Calculated properties

Mg4VO5 in I4/m | r2SCAN+U | volume of the conventional unit cell: 189.8 Å³ | number of atoms in the cell: 20
TiMoTaC3 in C2/c | r2SCAN | volume of the conventional unit cell: 253.2 Å³ | number of atoms in the cell: 24
Li2FeF4 in C2/m | r2SCAN+U | volume of the conventional unit cell: 149.2 Å³ | number of formula units Z: 2 | volume per atom: 10.66 Å³
SnS (stannous sulfide) in P63/mmc, No. 194 | r2SCAN | volume of the conventional unit cell: 99.23 Å³ | number of atoms in the cell: 4
Sb4S3Se3 in P2/m | r2SCAN+D3(BJ) | volume of the conventional unit cell: 261.4 Å³ | number of formula units Z: 1
Zr4C2Sb in Cmcm, No. 63 | r2SCAN | volume of the conventional unit cell (Z = 4): 484.4 Å³ | volume per atom: 17.30 Å³
Sc3VN4 in Cmmm | HSE06 | volume of the conventional unit cell: 172.0 Å³ | number of formula units Z: 2
MgAl3O in P4/nmm, No. 129 | r2SCAN | volume of the conventional unit cell: 1086 Å³ | number of atoms in the cell: 80
Rb3SiTe3 in C2/m, No. 12 | HSE06 | volume of the conventional unit cell (28 atoms): 1176 Å³
Li3Nd3W2O12 in Ia-3d | r2SCAN | volume of the conventional unit cell: 1947 Å³ | number of formula units Z: 8
RbAlTe2 in I4/mcm, No. 140 | TPSS | volume of the conventional unit cell (16 atoms): 563.4 Å³ | volume per atom: 35.22 Å³
ScCu4Ga in Cmmm, No. 65 | PET-OMAD-S (machine-learned potential) | volume of the conventional unit cell: 166.3 Å³ | number of atoms in the cell: 12